{"formula": "RbGd2CuS4", "sg": "Cmcm", "xc": "r2SCAN and PBEsol", "centre of the most intense infrared absorption band [cm⁻¹]": 178, "integrated intensity of the strongest infrared absorption band [km/mol]": 920, "total infrared intensity [km/mol]": 3003, "largest ωLO among the polar modes [cm⁻¹]": 325}
{"formula": "Ca3SnH2", "sg": "Cmcm", "xc": "r2SCAN", "centre of the most intense infrared absorption band [cm⁻¹]": 964, "integrated intensity of the strongest infrared absorption band [km/mol]": 4840, "total infrared intensity [km/mol]": 12208, "largest ωLO among the polar modes [cm⁻¹]": 1129}